Calculated properties

Th₄Bi₃ (space group I4̄3d) by r2SCAN+rVV10 => orientationally averaged coefficient of linear thermal expansion αL at 300 K from fully quasiharmonic r²SCAN calculations 8.4 ppm/°C, proportion of the positive part of the thermal expansion coefficient α at 300 K cancelled by phonons with Grüneisen parameter γ < 0, from r2SCAN with van der Waals corrections 1 %, isochoric thermal pressure coefficient with all phonon modes fully excited from r2SCAN including dispersion interactions 1.78 MPa/K